DFT results

According to G0W0 from r²SCAN, monoclinic Tl2Ge2S5 (space group C2/c) has a computed minimum direct gap minus fundamental gap from G0W0, excluding exciton binding of 0.03 eV.